Simulation summary

| Crystal | Symmetry | Method | Remark | Result |
|---|---|---|---|---|
| orthorhombic lanthanum iron silicide (LaFe4Si) | Cmmm, orthorhombic | DFT-r2SCAN | - | silicon 3p occupation number per atom 3.3; centroid of the occupied Si 3p PDOS (E_F = 0) -3.54 eV |
| Fe0.79B0.16C0.05 amorphous alloy | - | DFT-r2SCAN | a learned potential made the glass; this method failed its lab check | vibrational thermal conductivity at room temperature 0.92 W m⁻¹ K⁻¹ |
| spinel Sn3N4 | - | DFT-r2SCAN | - | ΔE_f 0.1 eV per atom |
| orthorhombic thallium nickel selenide (Tl2Ni3Se4) | Fmmm, orthorhombic | DFT-r2SCAN | - | cell volume per atom 23 A^3/atom |
| monoclinic calcium hafnium zirconium arsenide (Ca2HfZrAs4) | P2/m, monoclinic | DFT-r2SCAN | - | ΔE_f -1.4 eV per atom |
| cubic SnTe3O8 | Ia-3, cubic | DFT-r2SCAN | - | maximum polar LO phonon wavenumber 813 cm^-1 |
| cubic niobium aluminum tin carbide (Nb6AlSnC2) | Fm-3m, cubic | MACE-MPA-0 (machine-learned potential) | without LO-TO splitting | maximum zone-center phonon frequency (no LO-TO splitting) 503 cm^-1 |
| rhombohedral Gd6TeO12 | R-3, rhombohedral | DFT-r2SCAN | - | cell volume per atom 14 A^3/atom |